1. Sr4Nb2O9 (space group P63/m): r2SCAN Frohlich constant for electrons 6.29, average LO phonon energy 49 meV
2. ordered Ba0.5Ca0.5Se (space group R-3m, #166): r²SCAN+rVV10 and r²SCAN Frohlich constant for electrons 1.71, polaronic binding energy of a conduction electron 46 meV, effective mass of the electron polaron 0.58 m_0, valence-band Fröhlich constant 1.91, h⁺ polaron binding energy 52 meV, polaron mass for holes 0.79 m_0
3. Ca2Bi10O17 (space group P1): r²SCAN+rVV10 and r²SCAN Frohlich constant for electrons 4.17, polaronic binding energy of a conduction electron 187 meV, average LO phonon energy 43 meV
4. Cs2LiAl3F12 (space group R-3m): r2SCAN Frohlich constant for electrons 4.92, polaronic binding energy of a conduction electron 211 meV, effective mass of the electron polaron 1.9 m_0, average LO phonon energy 40 meV
5. O3Rb2Ti (space group Cmce, #64): r2SCAN Frohlich constant for electrons 7.73, average LO phonon energy 38 meV
6. BaSr2MgSi2O8 (space group P-3m1): r2SCAN Frohlich constant for electrons 2.86, polaronic binding energy of a conduction electron 148 meV, effective mass of the electron polaron 0.77 m_0, valence-band Fröhlich constant 8.06, average LO phonon energy 49 meV
7. Rb2CO3 (space group P21/c): r2SCAN Frohlich constant for electrons 4.41, polaronic binding energy of a conduction electron 156 meV, effective mass of the electron polaron 1.7 m_0, average LO phonon energy 33 meV
8. Cl4CuGa (space group P-42c, #112): r2SCAN Frohlich constant for electrons 2.15, polaronic binding energy of a conduction electron 48 meV, effective mass of the electron polaron 0.76 m_0, valence-band Fröhlich constant 6.18, average LO phonon energy 22 meV
9. Au3O6Sc (space group P-1, #2): r2SCAN Frohlich constant for electrons 2.02, polaronic binding energy of a conduction electron 97 meV, effective mass of the electron polaron 2.8 m_0, valence-band Fröhlich constant 1.86, h⁺ polaron binding energy 89 meV, polaron mass for holes 3.0 m_0
10. Ho3LaS6 (space group P21/m, #11): r2SCAN Frohlich constant for electrons 1.59, polaronic binding energy of a conduction electron 61 meV, effective mass of the electron polaron 0.97 m_0, valence-band Fröhlich constant 1.59, h⁺ polaron binding energy 60 meV, polaron mass for holes 0.90 m_0
11. Li4GeS4 (space group Pnma): r2SCAN Frohlich constant for electrons 2.88, polaronic binding energy of a conduction electron 101 meV, effective mass of the electron polaron 1.4 m_0, valence-band Fröhlich constant 3.43, h⁺ polaron binding energy 120 meV, polaron mass for holes 2.6 m_0
12. La2MgZnSe5 (space group Cmc21): r2SCAN Frohlich constant for electrons 1.78, polaronic binding energy of a conduction electron 46 meV, effective mass of the electron polaron 1.3 m_0, valence-band Fröhlich constant 1.47, h⁺ polaron binding energy 38 meV, polaron mass for holes 0.76 m_0